Simulation summary

rock-salt TiC was studied in DFT (LDA), where its unit cell volume equals 77.13 Å³, its number of formula units Z equals 4 and its volume per atom equals 9.642 Å³.
orthorhombic SrLa3Te4 (Cmmm) was studied in r²SCAN+rVV10, where its volume of the unit cell (16 atoms) equals 548.5 Å³.